First-principles data

[DFT (r2SCAN)] MnZr4S8 in F-43m, No. 216: calculated band gap = 0.00 eV
[r²SCAN+SOC] Ba2MgIrO6 in Fm-3m, No. 225: magnetic anisotropy constant = 2.42 MJ/m³, magnetic anisotropy energy = 2.0 meV per magnetic atom
[DFT (PBEsol)] FeCoAl in P6_3/mmc, No. 194: density = 6.808 g/cm³, mean distance to the nearest neighbour = 2.370 Å, lattice constant a = 4.060 Å, lattice constant c = 4.843 Å, mean distance from the Al site to its 11 nearest neighbours = 2.519 Å
[DFT (r2SCAN)] Ca2PtZn6 in P-3m1, (10-10) surface, ending in CaZn over 2 Zn: outer atoms move out from slab middle (Ca) = 0.03 Å, outer atoms move out from slab middle (Zn) = -0.45 Å